1. CuNi (space group P-6m2): MACE-MPA-0 (machine-learned potential) cell volume 22.74 Å³, number of formula units Z 1
2. ZrTiN2 (space group R-3m): LAK conventional cell volume (hexagonal axes, 24 atoms) 266.3 Å³, volume per atom 11.10 Å³
3. FeSe (ferrous selenide) (space group P4/nmm): r2SCAN volume of the conventional unit cell (Z = 2) 89.24 Å³
4. Hf2Zr3Rh3 (space group Immm): r2SCAN unit cell volume 298.2 Å³, number of formula units Z 2, volume per atom 18.64 Å³
5. 2H-copper(I) aluminate: HSE06 volume of the unit cell 79.66 Å³, number of atoms in the cell 8
6. NaLiZnGeSe4 (space group Pc): r2SCAN unit cell volume (16 atoms) 409.0 Å³
7. Ni9PbGe2 (space group P-3m1): PBEsol volume of the unit cell 140.5 Å³, number of formula units Z 1
8. PbVO2(SeO3)F (space group Pbca): BEEF-vdW unit cell volume 1130 Å³, number of formula units Z 8, volume per atom 15.69 Å³
9. Fe2Pt7 (space group P-62m): EAM (force field) volume of the unit cell 126.0 Å³, number of formula units Z 1, volume per atom 14.00 Å³
10. Tl2HfBr6 (thallium hafnium bromide) (space group Fm-3m): r²SCAN+rVV10 volume of the unit cell (36 atoms) 1128 Å³
11. Li6Ge2O7 (space group P21/c): r2SCAN unit-cell volume 600.6 Å³, number of formula units Z 4
12. HfTe2 (hafnium(IV) telluride) (space group P-3m1): optB88-vdW volume of the conventional unit cell 94.87 Å³, number of formula units Z 1